Calculated properties

We ran DFT (PBE) on Ga2CS (P3m1, no. 156) (remark: doubtful) and found that its unit cell volume (Z = 1) is 67.55 Å³ and its volume per atom is 16.89 Å³.